crystal & space group & functional & solar energy absorption of an opaque layer [%] & fraction of daylight transmitted by a 10-nm-thick film [%] & hyperbolic window width [eV] & mean ε2 over 800–2500 nm (interband only, no Drude term) \\
\hline
orthorhombic CrLiAsO & Pmma & r2SCAN & 66 & 48 & 0.00 & 9.2 \\